[r2SCAN] HfZr3C3N (space group R3m): real part of the dielectric constant at a wavelength of 633 nm = 7.2, imaginary part of the relative permittivity at 633 nm = 6.4
[r2SCAN] Rb2YPuO6 (space group Fm-3m), for T = 600 K: lattice contribution to the thermal conductivity = 3.3 W m⁻¹ K⁻¹, isotopically pure lattice thermal conductivity = 3.3 W m⁻¹ K⁻¹, lattice thermal conductivity κL for 100 nm grains = 2.8 W m⁻¹ K⁻¹, lattice thermal diffusivity (D_lat) = 1.3 mm²/s, volumetric heat capacity at constant volume = 2.52 MJ/(m³ K), anharmonic phonon line width in % of frequency (heat-capacity-weighted average) = 4.1